First-principles data

When CsLiZrSe₃ (P2₁/m) is calculated with r2SCAN+rVV10 shifted to the HSE06 gap, the calculated absorption onset relative to the band gap is 0.22 eV, the direct absorption edge (α = 10 μm⁻¹) is 2.90 eV, the 589 nm absorption coefficient due to k-conserving transitions is 3.7 per μm and the ideal PCE at 0.5 μm absorber thickness (direct transitions only) is 20.8 %. When LaCoTcO6 (P312) is calculated with r2SCAN+U shifted to the HSE06 gap, the calculated absorption onset relative to the band gap is 0.09 eV, the direct absorption edge (α = 10 μm⁻¹) is 2.94 eV, the 589 nm absorption coefficient due to k-conserving transitions is 2.9 per μm and the ideal PCE at 0.5 μm absorber thickness (direct transitions only) is 20.7 %. We ran r2SCAN+U shifted to the HSE06 gap on MnSnMoO₆ (P4₂nm) and found that its calculated absorption onset relative to the band gap is 0.14 eV, its direct absorption edge (α = 10 μm⁻¹) is 2.17 eV, its 589 nm absorption coefficient due to k-conserving transitions is 6.6 per μm and its ideal PCE at 0.5 μm absorber thickness (direct transitions only) is 24.1 %. We ran r2SCAN shifted to the HSE06 gap on CuNbO3 (C2/m) and found that its calculated absorption onset relative to the band gap is 0.04 eV, its 589 nm absorption coefficient due to k-conserving transitions is 0.00 per μm and its ideal PCE at 0.5 μm absorber thickness (direct transitions only) is 14.9 %. We ran r2SCAN shifted to the HSE06 gap on RbCuC₂ (P4/mmm) and found that its calculated absorption onset relative to the band gap is 0.13 eV, its direct absorption edge (α = 10 μm⁻¹) is 3.21 eV, its 589 nm absorption coefficient due to k-conserving transitions is 0.00 per μm and its ideal PCE at 0.5 μm absorber thickness (direct transitions only) is 3.2 %. We ran r2SCAN shifted to the HSE06 gap on MgTa2Ir3Sb3 (Cc) and found that its calculated absorption onset relative to the band gap is 0.33 eV, its direct absorption edge (α = 10 μm⁻¹) is 2.32 eV, its 589 nm absorption coefficient due to k-conserving transitions is 4.6 per μm and its ideal PCE at 0.5 μm absorber thickness (direct transitions only) is 22.1 %. When RbNa₃Cu₂P₂ (Pm) is calculated with r2SCAN shifted to the HSE06 gap, the calculated absorption onset relative to the band gap is 0.37 eV, the direct absorption edge (α = 10 μm⁻¹) is 1.94 eV and the ideal PCE at 0.5 μm absorber thickness (direct transitions only) is 21.7 %. We ran r2SCAN+rVV10 shifted to the HSE06 gap on KGdCdTe₃ (Cmcm) and found that its calculated absorption onset relative to the band gap is 0.27 eV, its direct absorption edge (α = 10 μm⁻¹) is 2.86 eV, its 589 nm absorption coefficient due to k-conserving transitions is 0.00 per μm and its ideal PCE at 0.5 μm absorber thickness (direct transitions only) is 12.2 %. When C₁₀H₁₀N₂NiS₈ (P2₁/c) is calculated with r2SCAN+rVV10 shifted to the HSE06 gap, the calculated absorption onset relative to the band gap is 0.34 eV, the direct absorption edge (α = 10 μm⁻¹) is 0.67 eV and the ideal PCE at 0.5 μm absorber thickness (direct transitions only) is 3.4 %. When Sr2MnNbO6 (C2/m) is calculated with r2SCAN+U shifted to the HSE06 gap, the calculated absorption onset relative to the band gap is 0.46 eV, the direct absorption edge (α = 10 μm⁻¹) is 4.48 eV, the 589 nm absorption coefficient due to k-conserving transitions is 0.00 per μm and the ideal PCE at 0.5 μm absorber thickness (direct transitions only) is 5.8 %. When C₁₂H₁₁ClN₄O₂Pd (C2/m) is calculated with r2SCAN+rVV10 shifted to the HSE06 gap, the calculated absorption onset relative to the band gap is 0.01 eV, the direct absorption edge (α = 10 μm⁻¹) is 2.45 eV, the 589 nm absorption coefficient due to k-conserving transitions is 0.00 per μm and the ideal PCE at 0.5 μm absorber thickness (direct transitions only) is 11.3 %. When FrAmCl₆ (R3̄m) is calculated with r2SCAN+rVV10 shifted to the HSE06 gap, the calculated absorption onset relative to the band gap is 0.33 eV, the direct absorption edge (α = 10 μm⁻¹) is 2.07 eV, the 589 nm absorption coefficient due to k-conserving transitions is 13 per μm and the ideal PCE at 0.5 μm absorber thickness (direct transitions only) is 21.7 %. When LiBaLaS3 (Pnma) is calculated with r2SCAN shifted to the HSE06 gap, the calculated absorption onset relative to the band gap is 0.52 eV, the direct absorption edge (α = 10 μm⁻¹) is 3.82 eV, the 589 nm absorption coefficient due to k-conserving transitions is 0.00 per μm and the ideal PCE at 0.5 μm absorber thickness (direct transitions only) is 2.8 %. We ran r2SCAN+rVV10 shifted to the HSE06 gap on C28H34N4O2 (P-1) and found that its calculated absorption onset relative to the band gap is 0.11 eV, its direct absorption edge (α = 10 μm⁻¹) is 2.69 eV, its 589 nm absorption coefficient due to k-conserving transitions is 0.00 per μm and its ideal PCE at 0.5 μm absorber thickness (direct transitions only) is 5.3 %. When Y₂CuInSe₄ (Cmcm) is calculated with r2SCAN+rVV10 shifted to the HSE06 gap, the calculated absorption onset relative to the band gap is 0.51 eV, the direct absorption edge (α = 10 μm⁻¹) is 2.87 eV, the 589 nm absorption coefficient due to k-conserving transitions is 2.2 per μm and the ideal PCE at 0.5 μm absorber thickness (direct transitions only) is 17.3 %. We ran r2SCAN+rVV10 shifted to the HSE06 gap on Cs₂(O₂)Br (C2/m) and found that its calculated absorption onset relative to the band gap is 1.51 eV, its direct absorption edge (α = 10 μm⁻¹) is 6.55 eV, its 589 nm absorption coefficient due to k-conserving transitions is 0.00 per μm and its ideal PCE at 0.5 μm absorber thickness (direct transitions only) is 0.3 %.